Simulation summary

formula, space group, theory, remark, result
calcium titanium oxide CaTi2O4, "Cmcm, orthorhombic", HSE06 hybrid DFT, -, unit cell volume (28 atoms) 306.3 Å³
tetragonal CeC2, -, OFR2, -, volume of the unit cell 87.42 Å³; number of formula units Z 2
Cd4Zn4Se7Te, Pmm2, Stillinger-Weber (force field), -, cell volume V 413.5 Å³; number of atoms in the cell 16
Bi2O2S, "Pnnm, orthorhombic", r2SCAN+D3(BJ)+SOC, -, volume of the unit cell 178.0 Å³; number of formula units Z 2
CaCo2, Fd-3m, DFT (PBE), -, cell volume V (Z = 8) 376.6 Å³
In5P3S3, Pmm2, MS1, -, cell volume V (Z = 1) 299.7 Å³; volume per atom 27.25 Å³
palladium sulfide PdS2, "C2/c, monoclinic", r2SCAN+rVV10, -, cell volume V (12 atoms) 214.8 Å³
molybdenum phosphide MoP, "Pnma, orthorhombic", MS1, -, conventional cell volume 115.3 Å³; number of atoms in the cell 8
Ni-Ag-Al compound NiAg6Al, "P4/mmm, tetragonal", EAM (force field), -, unit cell volume (Z = 1) 130.8 Å³
scandium titanium nitride ScTi2N3, "P-3m1, trigonal", r2SCAN meta-GGA, -, unit cell volume 60.42 Å³; number of atoms in the cell 6
tantalum rhodium selenide TaRhSe4, "Pmn21, orthorhombic", r2SCAN+rVV10, -, volume of the conventional unit cell 524.6 Å³; number of atoms in the cell 24; volume per atom 21.86 Å³
zinc-blende HgSe, "F-43m, cubic", r2SCAN meta-GGA, -, cell volume V (8 atoms) 237.6 Å³
iron copper aluminum carbide Fe2CuAlC, "P4/mmm, tetragonal", DFT (PBEsol), -, unit cell volume (5 atoms) 52.56 Å³
SnGa4AlLa3O14, "P3, trigonal", HSE06 hybrid DFT, -, volume of the unit cell 304.2 Å³; number of formula units Z 1
X2-Sc2SiO5, C2/c, r2SCAN0, -, cell volume V 740.5 Å³; number of atoms in the cell 64
silver copper bismuth selenide AgCu2BiSe4, "I-42m, tetragonal", r2SCAN+D4, -, volume of the conventional unit cell 393.6 Å³; number of formula units Z 2
AuNaKAsO4, "I-4, tetragonal", optB86b-vdW, -, unit-cell volume (Z = 2) 244.9 Å³
platinum boride Pt2B, "Pnnm, orthorhombic", DFT (PBEsol), -, unit cell volume (Z = 2) 77.23 Å³
ordered Zr0.5Ti1.5C, "Pm, monoclinic", DFT (PBEsol), -, unit cell volume (6 atoms) 83.04 Å³
copper manganese oxide Cu3Mn3O8, "R-3m, rhombohedral", r2SCAN meta-GGA, -, "conventional cell volume (hexagonal axes, 42 atoms) 421.3 Å³; volume per atom 10.03 Å³"
GaAl2P3, P3m1, DFT-LDA, -, unit cell volume (6 atoms) 119.5 Å³
sodium hydride NaH, "P63/mmc, hexagonal", DFT (PBEsol), -, unit cell volume 64.88 Å³; number of atoms in the cell 4; volume per atom 16.22 Å³
Ni5AgCu4Bi2, Cm, HSE06 hybrid DFT, -, unit-cell volume (24 atoms) 331.4 Å³
lorenzenite (Ti2Na2Si2O9), -, r2SCAN meta-GGA, -, volume of the conventional unit cell (Z = 4) 658.2 Å³; volume per atom 10.97 Å³
Ca-Co-In compound CaCo4In6, "I-42m, tetragonal", r2SCAN meta-GGA, -, unit cell volume (Z = 2) 437.0 Å³
nickel iridium silicide NiIr2Si2, "C2/m, monoclinic", r2SCAN meta-GGA, -, unit cell volume (10 atoms) 134.0 Å³
Pt-Pd-Au compound Pt4PdAu, "P2/m, monoclinic", HSE06 hybrid DFT, -, unit cell volume 92.75 Å³; number of formula units Z 1
CrMo2Os6Si3, Immm, r2SCAN meta-GGA, -, unit cell volume (24 atoms) 328.0 Å³; volume per atom 13.67 Å³
nickel platinum telluride NiPt2Te2, "Ibam, orthorhombic", r2SCAN+rVV10, -, cell volume V (20 atoms) 366.6 Å³; volume per atom 18.33 Å³
Hf-Ti-Al compound Hf2Ti2Al3, "P6/mmm, hexagonal", HISS, -, volume of the unit cell 124.3 Å³; number of atoms in the cell 7; volume per atom 17.75 Å³
Ba2TiSnO6, Pmm2, rigid-ion Morse (force field), doubtful, unit cell volume 134.4 Å³; number of atoms in the cell 10; volume per atom 13.44 Å³
anatase TiO2, -, Buckingham (force field), -, cell volume V (12 atoms) 136.0 Å³; volume per atom 11.34 Å³